Simulation summary

With DFT-LDA, we obtain for BeHg2STe2 (P3m1) a volume of 26.6 A^3/atom.
With r²SCAN, we obtain for AgGaCr2O8 (P-3) a density-of-states mass of conduction electrons of 9.5 m_e, a CB effective density of states at 300 K of 7.4e+20 per cm³, an energy separation to the next conduction band of 0.09 eV, a m_h* of 11 m_e, a m_h* (DOS) of 24 m_e and an effective density of states in the valence band at 300 K of 2.9e+21 per cm³.
Calculations on Rh2PtIn3 (P-3m1) with r²SCAN yield a D(E_F) of 0.50 per eV per atom.
With r2SCAN+U, we obtain for BaCuO2 (Cmcm) a spin-spiral energy gain over the lowest collinear state of 0.9 meV per magnetic atom, a spin-spiral rotation angle per unit length of 414 ° per nm, a spin-spiral period of 9 Å and an angular deviation δθ from collinearity for the nearest twisted spin pair in the magnetic spiral of 50 degrees.
With SG4, we obtain for Rh5Cu (P4/mmm) (at 4 GPa) a DOS within ~0.2 eV of E_F of 1.260 states/eV per atom.
Calculations on P6_3/mmc InSe(0001) covered by P6_3/m Ba4Ta2O9(0001) with r2SCAN+rVV10 with HSE06 band edges yield a valence-band edge of the film above that of the substrate of 0.686 eV and a conduction-band edge of the film above that of the substrate of 5.16 eV.
With r²SCAN, we obtain for YBS3 (P2_1/c) a vibrational free energy F_vib at T = 50 K of 57 meV atom⁻¹, a vibrational free energy F_vib at T = 100 K of 55 meV atom⁻¹, a vibrational free energy F_vib at T = 200 K of 42 meV atom⁻¹, a vibrational free energy F_vib at T = 298 K of 21 meV atom⁻¹, a vibrational free energy F_vib at T = 600 K of -83 meV atom⁻¹ and a vibrational free energy F_vib at T = 1000 K of -275 meV atom⁻¹.
Calculations on low-temperature Ru2Ge3 (at T = 600 K) with r²SCAN yield a single-grain lattice thermal conductivity κ_l (a axis, 100 nm grain) of 1.4 W/(m·K), a κ_L ∥ b (within one 100 nm grain) of 1.4 W/(m·K) and a κ_L ∥ c (within one 100 nm grain) of 1.5 W/(m·K).
With r²SCAN, we obtain for the (10-17) surface of titanium trialuminide (R-3m) a surface energy of 1.26 J/m^2.
Calculations on a vacant Ra site in Ra2SrSe3 (P-3m1) with r2SCAN+rVV10 with HSE06 band edges yield an E_ZPL (electron capture, initial charge -1) of 1.98 eV, a relaxation energy for electron capture in charge state -1 of 0.45 eV, a mean phonon energy ħω for electron capture at q = -1 of 13 meV, a lower bound on the Huang–Rhys factor S for electron capture in charge state -1 of 35.5, a classical barrier height E_b for radiationless electron capture at defect charge -1 of 1.28 eV and an emission maximum assuming radiative electron capture by a center of charge -1 of 1.53 eV.
With r²SCAN, we obtain for a random substitutional alloy of Fe0.75Cu2.25Sn (P6_3/mmc) a site-averaged size of the atomic-sphere spin moment on iron of 2.82 Bohr magnetons.
With r²SCAN, we obtain for Zn4SSe3 (P3m1) (-1.5% biaxial strain parallel to (0001), zero out-of-plane strain) an ε(0) of 8.8.